Computed values

monoclinic AlAu₃Pd₃Ni (C2) by DFT-PBEsol -> energy relative to the ordered C2/c structure -7.101 meV per atom